| compound | space group | system | functional | result |
|---|---|---|---|---|
| Fr2TcCl6 | No. 225 | - | r2SCAN+rVV10 | √⟨u²⟩ per Cartesian component for Fr at 0 K 0.043 Å; √⟨u²⟩ per Cartesian component for Tc at 0 K 0.042 Å; √⟨u²⟩ per Cartesian component for Cl at 0 K 0.062 Å |
| Ba2SrAl2Ge2 | Immm | - | DFT-r2SCAN | elastic constant C44 18.9 GPa; elastic constant C55 15.6 GPa; elastic constant C66 32.5 GPa |
| Ta2V3 | Fmmm | at 8 GPa | DFT-r2SCAN | near-Fermi-level density of states (DOS, window half-width ≈ 0.2 eV) 1.246 states/eV per atom |
| hexagonal barium aluminum oxide (0001) | No. 173 | outermost layer 3 Al, subsurface AlO3, from the bulk band edges | DFT-HSE06 | conduction band minimum below the vacuum level 1.51 eV |